DFT results

| Crystal | Space group | Theory | Density of states within about 0.2 eV of the Fermi level [states/eV per atom] | Mean Fermi velocity [10⁵ m/s] |
|---|---|---|---|---|
| TaVW2 intermetallic | Imm2 | rev-vdW-DF2 | 0.790 | 4.878 |